Calculated properties

Li4O(O2) (space group C2/m); r²SCAN; conventional cell volume: 709.0 Å³; number of atoms in the cell: 84; volume per atom: 8.440 Å³
Fe3GaN (space group No. 166); r²SCAN; unit cell volume (hexagonal axes): 167.1 Å³; number of formula units Z: 3
P4SeTe5 (space group C2/m); HSE06; volume of the unit cell: 516.9 Å³; number of formula units Z: 2; volume per atom: 25.85 Å³
TaCrN2 (space group No. 156); PET-OMat-S (machine-learned potential); volume of the conventional unit cell: 47.87 Å³; number of atoms in the cell: 4
SrCaGe (space group No. 216); PBEsol; conventional cell volume: 397.0 Å³; number of formula units Z: 4
LaRhH4 (space group No. 71); r²SCAN; volume of the unit cell (12 atoms): 132.0 Å³
aluminum monosulfide (space group No. 139); PBEsol; unit cell volume: 136.7 Å³; number of formula units Z: 4; volume per atom: 17.09 Å³
Ag2Cu3Cl4Br (space group No. 160); PBE; conventional cell volume (hexagonal axes, Z = 3): 692.9 Å³; volume per atom: 23.10 Å³
CuRuPCl (space group No. 25); PBE+D3(BJ); unit cell volume (4 atoms): 71.14 Å³; volume per atom: 17.79 Å³
Si2SO3 (space group C2); GAM; unit cell volume: 202.0 Å³; number of atoms in the cell: 12
In2PSb (space group No. 156); SevenNet-l3i5 (machine-learned potential); unit cell volume: 126.6 Å³; number of formula units Z: 1
CoRu3Cu4 (space group No. 99); MACE-MPA-0 (machine-learned potential); volume of the unit cell (8 atoms): 101.6 Å³
ScIn2Al2N5 (space group No. 160); PBE; unit cell volume (hexagonal axes): 409.3 Å³; number of atoms in the cell: 30; volume per atom: 13.64 Å³
C15b ZrNi5; OFR2; cell volume: 289.7 Å³; number of atoms in the cell: 24
LaScRhSi2 (space group No. 119); r²SCAN; cell volume: 195.8 Å³; number of atoms in the cell: 10
TiTa2Al2 (space group P4/mbm); HSE12; unit cell volume: 166.1 Å³; number of atoms in the cell: 10